According to r²SCAN+U, Ag2NiGaF7 [Imma] has a bulk modulus K of 85 GPa.
At the DFT (r2SCAN) level, rhombohedral LaMoN3 [R3c, no. 161] shows a bulk modulus K of 151 GPa.
At the DFT (r2SCAN) level, tetragonal Sr2TiRuO6 [P4/mmm, no. 123] shows a bulk modulus K of 192 GPa.
At the DFT (r2SCAN) level, monoclinic Bi4Ti3O12 [Cc, no. 9] shows a bulk modulus K of 83 GPa.
According to SevenNet-0 (machine-learned potential), rhombohedral Mg2ScSbO6 [R3, no. 146] has a bulk modulus K of 155 GPa.
At the SevenNet-0 (machine-learned potential) level, hexagonal LaScIn4 [P6/mmm, no. 191] shows a bulk modulus K of 50 GPa.
According to r²SCAN+U+rVV10, triclinic FeSb2F8 [P-1, no. 2] has a bulk modulus K of 36 GPa.
At the DFT (r2SCAN) level, tetragonal BaAgIn3 [I4mm, no. 107] shows a bulk modulus K of 46 GPa.
At the DFT (r2SCAN) level, orthorhombic Y3SbO7 [Cmcm, no. 63] shows a bulk modulus K of 170 GPa.
At the DFT (r2SCAN) level, tetragonal W8TcSi [P4mm, no. 99] shows a bulk modulus K of 308 GPa.
At the r²SCAN+rVV10 level, hexagonal RbSnP [P63mc, no. 186] shows a bulk modulus K of 33 GPa.
At the DFT (r2SCAN) level, rhombohedral Al2Ti5N3 [R-3m, no. 166] shows a bulk modulus K of 182 GPa.
According to DFT (r2SCAN), orthorhombic MgAl2GeN4 [Cmc21, no. 36] has a bulk modulus K of 187 GPa.
According to DFT (r2SCAN), monoclinic Ta3NbMo2C2N4 [Pm, no. 6] has a bulk modulus K of 315 GPa.
According to DFT (r2SCAN), cubic Cr4AgZnO8 [F-43m, no. 216] has a bulk modulus K of 190 GPa.
At the PET-MAD-S 1.6 (machine-learned potential) level, rhombohedral RaPdBr6 [R-3m, no. 166] shows a bulk modulus K of 20 GPa.